First-principles data

According to optB86b-vdW, Pt₂GeSi in P2₁/m has a unit-cell volume (8 atoms) of 128.2 Å³.
According to r2SCAN, CsNaCdS₂ in I-4m2 has a unit-cell volume of 281.0 Å³ and a number of atoms in the cell of 10.
At the PBEsol level, Ga2B3NAs4 in R3m shows a unit-cell volume (hexagonal axes, 30 atoms) of 464.3 Å³.
According to PBEsol, MgZnSi₂Sb₃P in P1 has a unit-cell volume of 207.5 Å³, a number of atoms in the cell of 8 and a volume per atom of 25.93 Å³.
According to r2SCAN, Ba₂MgAu in Amm2 has a unit-cell volume of 308.2 Å³, a number of atoms in the cell of 8 and a volume per atom of 38.52 Å³.
At the r2SCAN level, zircon-type scandium orthophosphate in I4₁/amd shows a unit-cell volume (Z = 4) of 252.1 Å³ and a volume per atom of 10.51 Å³.
According to r2SCAN+rVV10, CaAl₂Se₄ in R-3m has a unit-cell volume (hexagonal axes) of 539.3 Å³ and a number of formula units Z of 3.
At the r2SCAN level, PtCu₃ in P4/nmm shows a unit-cell volume (Z = 2) of 100.1 Å³.